CaNiRuP2 (space group I-4m2); DFT (r2SCAN); field gradient Vzz (P): 4.85 ×10²¹ V/m²; field gradient's asymmetry (P): 0.43